Calculated properties

formula, space group, theory, result
TiIrCoAl, F-43m, r2SCAN+rVV10, unit cell volume 213.5 Å³; number of atoms in the cell 16
FeAlO3, "R32, rhombohedral", rigid-ion Morse (force field), conventional cell volume (hexagonal axes) 266.5 Å³; number of formula units Z 6
orthorhombic germanium monosulfide, "Pnma, orthorhombic", optB88-vdW, volume of the unit cell 177.0 Å³; number of formula units Z 4
In3Ga2P2Sb3, "R3m, rhombohedral", SOGGA, conventional cell volume (hexagonal axes) 845.1 Å³; number of formula units Z 3
Sn7Ge5Si2, "Cm, monoclinic", PBEsol, unit cell volume (Z = 2) 781.1 Å³; volume per atom 27.90 Å³
BaAuSn, P63/mmc, SG4, conventional cell volume (6 atoms) 183.6 Å³
Ca2Y2O4IBr, P4mm, SevenNet-0 (machine-learned potential), cell volume V 416.2 Å³; number of formula units Z 2
WOsB4, "Pmma, orthorhombic", PBE, cell volume V 111.4 Å³; number of atoms in the cell 12
Hf2Cu2SnSiAs2, "P-4m2, tetragonal", SevenNet-0 (machine-learned potential), unit cell volume (8 atoms) 137.9 Å³
Sr2IrVO6, I4/m, r2SCAN+U, volume of the conventional unit cell (20 atoms) 234.2 Å³; volume per atom 11.71 Å³
ZrTa2AlC2, P63mc, r2SCAN, unit cell volume (12 atoms) 168.9 Å³
CdZnSi2As4, "I-42m, tetragonal", PBE, volume of the unit cell 375.7 Å³; number of formula units Z 2
Bi3GaO, "Pm-3m, cubic", HSE06, unit cell volume 120.4 Å³; number of atoms in the cell 5
SnPb6Si, "Amm2, orthorhombic", PET-OMAD-S (machine-learned potential), cell volume 448.4 Å³; number of formula units Z 2; volume per atom 28.03 Å³
SnGe3Te4, "Cmmm, orthorhombic", PET-OMAD-S (machine-learned potential), unit cell volume 430.0 Å³; number of formula units Z 2
Ba3Ag3AuIn2, "Cm, monoclinic", r2SCAN, cell volume V 544.7 Å³; number of formula units Z 2; volume per atom 30.26 Å³
SrLaBiTe, P4/mmm, r2SCAN+rVV10, unit-cell volume (4 atoms) 146.4 Å³
MgSe2, Pnnm, PBEsol, cell volume V 136.8 Å³; number of atoms in the cell 6; volume per atom 22.79 Å³
RuSbP, "Pmn21, orthorhombic", r2SCAN, volume of the unit cell 107.5 Å³; number of formula units Z 2
Ag2MgGeO4, Pc, r2SCAN, conventional cell volume (16 atoms) 220.8 Å³; volume per atom 13.80 Å³
MnO, C2/m, LDA, unit-cell volume 185.9 Å³; number of formula units Z 10; volume per atom 9.296 Å³
Cs2PbCl2Br2, "I4/mmm, tetragonal", PBEsol, unit cell volume (Z = 2) 560.6 Å³
NiAuTe, "P4/nmm, tetragonal", r2SCAN, volume of the unit cell (6 atoms) 111.3 Å³
Rb3La2AuS4, "P21/c, monoclinic", r2SCANh, cell volume V (Z = 4) 1296 Å³; volume per atom 32.41 Å³